{"formula": "Cu", "sg": "Fm-3m", "xc": "r²SCAN, from the Fermi surface", "mean plasma frequency [eV]": 9.25, "lab value": "plasma energy 8.88 eV (Drude fit to measured dielectric function)"}
{"formula": "Ca₅B₃N₆", "sg": "#229", "xc": "r²SCAN, from the Fermi surface", "mean plasma frequency [eV]": 1.94}
{"formula": "Ta₄Ni₃", "sg": "#191", "xc": "r²SCAN, from the Fermi surface", "mean plasma frequency [eV]": 4.47}
{"formula": "Ca₂In", "sg": "#62", "xc": "r²SCAN, from the Fermi surface", "mean plasma frequency [eV]": 1.88}
{"formula": "NiAs-type PdTe", "xc": "r²SCAN+rVV10, from the Fermi surface", "mean plasma frequency [eV]": 5.58}
{"formula": "Zr₄CN", "sg": "#74", "xc": "r²SCAN, from the Fermi surface", "mean plasma frequency [eV]": 3.19}
{"formula": "Zr3W3N", "sg": "Fd-3m", "xc": "r²SCAN, from the Fermi surface", "mean plasma frequency [eV]": 2.32}